Ba2Pd3PtGa4 in #115 was studied in r²SCAN, where its electrons per atom (filled shells, Ba 5p) equals 5.9, its band centre from the Fermi level (filled shells, Ba 5p) equals -13.38 eV, its electrons per atom (filled shells, Pd 4d) equals 9.4, its band centre from the Fermi level (filled shells, Pd 4d) equals -3.22 eV, its electrons per atom (filled shells, Pt 5d) equals 9.1 and its band centre from the Fermi level (filled shells, Pt 5d) equals -3.38 eV.
Within r²SCAN, Y2FeIn8 in #123 is found to have an electrons per atom (filled shells, In 5p) of 2.0 and a band centre from the Fermi level (filled shells, In 5p) of -3.28 eV.
Within r²SCAN, NiPd12Pt3 in #123 is found to have an electrons per atom (filled shells, Ni 3d) of 8.6, a band centre from the Fermi level (filled shells, Ni 3d) of -2.06 eV, an electrons per atom (filled shells, Pd 4d) of 9.2, a band centre from the Fermi level (filled shells, Pd 4d) of -2.74 eV, an electrons per atom (filled shells, Pt 5d) of 9.0 and a band centre from the Fermi level (filled shells, Pt 5d) of -2.96 eV.
PbNb2O6 in R3 was studied in r²SCAN, where its electrons per atom (filled shells, O 2p) equals 4.8 and its band centre from the valence band top (filled shells, O 2p) equals -2.26 eV.